* melilite-type Ba2MgSi2O7: r²SCAN elastic constant C11 147 GPa, elastic constant C12 65.9 GPa, elastic constant C13 63.3 GPa, elastic constant C33 137 GPa, elastic constant C44 44.7 GPa, elastic constant C66 50.8 GPa
* Ca3 Mn3 N5 (P-1): r²SCAN elastic constant C44 51.1 GPa, elastic constant C55 49.3 GPa, elastic constant C66 56.0 GPa, elastic constant C14 -8.0 GPa, elastic constant C15 -3.6 GPa, elastic constant C16 -12.9 GPa
* Au6 Ba2 Si3 (P-62m): r²SCAN elastic constant C11 127 GPa, elastic constant C12 66.9 GPa, elastic constant C13 47.0 GPa, elastic constant C33 115 GPa, elastic constant C44 10.5 GPa
* Ca1 Ga1 Mg1 Pt1 (C2/m): r²SCAN elastic constant C11 79.8 GPa, elastic constant C12 46.2 GPa, elastic constant C13 29.0 GPa, elastic constant C22 98.0 GPa, elastic constant C23 67.6 GPa, elastic constant C33 91.7 GPa
* C5 Zr6 (C2/m): r²SCAN elastic constant C44 148 GPa, elastic constant C55 150 GPa, elastic constant C66 145 GPa, elastic constant C15 -7.2 GPa, elastic constant C25 10.9 GPa, elastic constant C35 1.0 GPa
* P2 Se6 Zr1 (P42/m): r2SCAN+rVV10 elastic constant C11 42.7 GPa, elastic constant C12 2.3 GPa, elastic constant C13 16.7 GPa, elastic constant C33 95.9 GPa, elastic constant C44 15.6 GPa, elastic constant C66 5.8 GPa
* double perovskite Sr2HoSbO6: r²SCAN elastic constant C44 81.2 GPa, elastic constant C55 73.8 GPa, elastic constant C66 93.0 GPa, elastic constant C15 -0.9 GPa, elastic constant C25 4.9 GPa, elastic constant C35 -5.9 GPa
* P2 Pd5 Y1 (Immm): r²SCAN elastic constant C11 184 GPa, elastic constant C12 96.9 GPa, elastic constant C13 115 GPa, elastic constant C22 303 GPa, elastic constant C23 129 GPa, elastic constant C33 212 GPa
* C17H21N (P-1): r2SCAN+rVV10 elastic constant C24 -1.6 GPa, elastic constant C25 -0.5 GPa, elastic constant C26 -4.1 GPa, elastic constant C34 4.4 GPa, elastic constant C35 1.8 GPa, elastic constant C36 -0.6 GPa
* Ni1 Rh1 Y2 (P21/m): r²SCAN elastic constant C44 38.7 GPa, elastic constant C55 32.1 GPa, elastic constant C66 42.5 GPa, elastic constant C15 -3.4 GPa, elastic constant C25 1.2 GPa, elastic constant C35 6.2 GPa
* Mg3Au3Zn2 (Immm): r²SCAN elastic constant C44 1.4 GPa, elastic constant C55 57.4 GPa, elastic constant C66 58.0 GPa
* Ru2 Y2 Zn1 (Immm): r²SCAN elastic constant C44 27.6 GPa, elastic constant C55 41.2 GPa, elastic constant C66 44.6 GPa